Simulation summary

r²SCAN gives cubic Fe₂Pd₆B [Fm-3m] a largest atomic magnetic moment of 3.59 μ_B, a μ_0M_s of 0.00 T, a spin polarization ratio at the Fermi energy (absolute value) of 0.00 % and a ferromagnetic stabilization energy relative to the lowest competing magnetic order of -94 meV per magnetic atom. r2SCAN+rVV10 gives the 119Sn Mössbauer spectrum of Cs3Pb2SnCl9 [P-3m1] an isomeric shift of Sn referred to CaSnO₃ or SnO₂ of 4.25 mm/s, a Sn quadrupole splitting of -0.01 mm/s, an EFG tensor eigenvalue V_zz for Sn of 0.074 ×10²¹ V/m² and an EFG asymmetry parameter η at the Sn site of 0.00. HSE gives Cs2NbSeS2 [C2/m] a calculated minimum vertical gap between the valence and conduction bands of 2.07 eV and a calculated E_gap with SO coupling of 1.82 eV. r²SCAN predicts that cubic Y₂AgHg [Fm-3m] has an ε_2 at 0.5 eV excluding the intraband (Drude) term of 58, an ε_2 at 0.75 eV excluding the intraband (Drude) term of 28, an ε_2 at 1 eV excluding the intraband (Drude) term of 14, an ε_2 at 1.25 eV excluding the intraband (Drude) term of 13, an ε_2 at 1.5 eV excluding the intraband (Drude) term of 14 and an ε_2 at 2 eV excluding the intraband (Drude) term of 11. r2SCAN+rVV10 gives pseudocubic CdIn₂Se₄ a mean onsite force constant of the cadmium atoms of 92 N/m, a mean onsite force constant of the indium atoms of 140 N/m and a mean onsite force constant of the selenium atoms of 116 N/m. r2SCAN+rVV10 gives Zn₂SiO₄-III [Pnma] a bulk modulus B_0 of 83 GPa. HSE gives triclinic Na₃B₇O₁₂ [P-1] an ε_∞ of 2.28, a refractive index of 1.51, a refractive index anisotropy (Δn) of 0.038, a normal-incidence reflectance below the band gap of 0.041 and an α_el of 16.6 Å³ per formula unit. r2SCAN+rVV10 gives an amorphous solid of 66.7% SiO2, 33.3% PbO by moles (remark: a learned potential made the glass) a vibrational specific heat (harmonic, T = 100 K) of 0.178 kJ/(kg K), a vibrational specific heat (harmonic, T = 150 K) of 0.248 kJ/(kg K), a vibrational specific heat (harmonic, T = 200 K) of 0.303 kJ/(kg K), a vibrational specific heat (harmonic, T = 250 K) of 0.348 kJ/(kg K), a vibrational specific heat (harmonic, T = 300 K) of 0.386 kJ/(kg K) and a vibrational specific heat (harmonic, T = 400 K) of 0.442 kJ/(kg K). r2SCAN+rVV10 gives cubic LiInSe₂ [Fd-3m] an average volume per atom of 21.3 Å³ per atom. r²SCAN gives Ti4NbN5 [C2/m] a real part of the dielectric constant at a wavelength of 633 nm of -13 and an ε_2 at 633 nm of 3.5. r²SCAN gives the (001) surface of tetragonal CaCu₂Ge₂ [I4/mmm] (half a plane of Ca termination above Ge) a directionally averaged tensile surface stress of 0.4 N/m. HSE predicts that trigonal Rb₂NbF₆ [P-3m1] has an electronic DOS in a window of about ±0.4 eV centered on the Fermi energy of 0.275 states/eV per atom. r2SCAN+rVV10 gives monoclinic CsTe₄ [P2₁/c] an average volume per atom of 40.5 Å³ per atom. HSE predicts that CaAu5Ga [I-4m2] has a calculated band-gap energy of 0.00 eV. r2SCAN + SOC gives conduction electrons in orthorhombic Zn₂AlO₂N [Cmc2₁] a S at carrier concentration 1e+18 cm⁻³ and T = 600 K of -419 uV/K, a S at carrier concentration 1e+19 cm⁻³ and T = 600 K of -228 uV/K and a S at carrier concentration 1e+20 cm⁻³ and T = 600 K of -79 uV/K. r2SCAN+rVV10 predicts that orthorhombic Ga₂Te₃ [C222₁] has a magnetic moment of 0.00 μB/atom. r2SCAN + SOC gives orthorhombic PtO₂ [Cmce] a spin splitting of the valence band of 0.00 meV, a k-linear spin-splitting coefficient of the valence band of 0.00 eV Å, an energy separation of the spin-split conduction bands of 0.00 meV and a conduction-band spin-splitting constant α of 0.00 eV Å. r2SCAN with HSE06 band edges gives a Cs vacancy (V_{Cs}) in monoclinic CsLiCN₂ [P2/c] (remark: further charges may be stable) a ZPL position for electron capture by a center of charge 0 of 3.28 eV, a relaxation energy E_rel (electron capture, initial charge 0) of 0.81 eV, a mean phonon energy ħω for electron capture at q = 0 of 59 meV, a lower limit of the Huang-Rhys parameter for electron capture at q = 0 of 13.7, a classical electron capture barrier for charge state 0 of 1.91 eV and a peak emission energy E_em for electron capture at charge 0 (if radiative) of 2.48 eV. PBEsol+DMFT gives tetragonal ZrHf₄Co [P4/mmm] a calculated band-gap energy of 0.00 eV. HSE predicts that trigonal TiAlSi [P3₂12] has a calculated band-gap energy of 0.00 eV. r²SCAN gives monoclinic WNiP₆ [C2/m] a largest atomic magnetic moment of 0.60 μ_B, a μ_0M_s of 0.00 T, a spin polarization ratio at the Fermi energy (absolute value) of 0.00 % and a ferromagnetic stabilization energy relative to the lowest competing magnetic order of -17 meV per magnetic atom. r²SCAN predicts that the (20-21) surface of GeSe [P63mc] (remark: may be polar) has a surface energy γ of 0.30 J/m^2. r²SCAN predicts that tetragonal HfZr₂Ru₃ [P4/mmm] has a D(E_F) of 0.22 per eV per atom. r²SCAN gives KCu3S2 [C2/m] a C46 of 8.3 GPa. r²SCAN predicts that orthorhombic Sc₄Sb₃As [Cmmm] has an ε_2 at 3 eV excluding the intraband (Drude) term of 16 and an ε_2 at 5 eV excluding the intraband (Drude) term of 7.6. PBEsol+DMFT gives rhombohedral Cd₂HfTiO₆ [R3] a largest local d moment surviving at long times in the paramagnet of 0.020 μ_B and a max. d-shell μ_inst of 1.165 μ_B. r2SCAN+rVV10, with independent particles gives monoclinic Ge₂TeSe [Pm] a film k at 248 nm of 2.41 and a thin-film refractive index (n) at λ = 248 nm of 1.33. r2SCAN+rVV10 with HSE06 band edges gives Hf vacancy in HfS2 [R-3m] (in the growth that favours it most) (remark: further charges may be stable) a formation energy in the +1 charge state with the Fermi level at the valence band maximum of 3.18 eV, a formation energy in the 0 charge state with the Fermi level at the valence band maximum of 3.27 eV, a formation energy in the -1 charge state with the Fermi level at the valence band maximum of 4.70 eV, a formation energy in the -2 charge state with the Fermi level at the valence band maximum of 5.70 eV, a formation energy in the -3 charge state with the Fermi level at the valence band maximum of 7.55 eV and a formation energy in the -4 charge state with the Fermi level at the valence band maximum of 8.80 eV. r2SCAN+rVV10 gives melt-quenched amorphous Si₅₈H₄₂ (ρ = 1.776 g/cm³) (remark: a learned potential made the glass) a vibrational specific heat (harmonic, T = 500 K) of 1.14 kJ/(kg K) and a vibrational specific heat (harmonic, T = 600 K) of 1.20 kJ/(kg K). LDA predicts that tetragonal In₂GaF₅ [I4mm] (+2% axial strain in the [110] direction) (remark: without LO-TO splitting) has a highest Γ-point phonon frequency of 580 1/cm. r²SCAN gives C14 Laves phase ZrRu₂ an energy of the highest-frequency phonon mode of 36 meV. r²SCAN gives tetragonal Ti₂Mn₂CoIrGe₂ [P-4m2] a D(E_F) of 0.022 per eV per atom.